Calculated properties

We ran r²SCAN on ScZr3In in Cmcm and found that its magnetic moment on the scandium atom is 0.08 μ_B. When the 119Sn Mössbauer effect in Sc₂Zr₄Sn₃N₃ in C2/c is calculated with r²SCAN, the mean isomer shift δ with respect to CaSnO₃ or SnO₂ is 2.05 mm/s.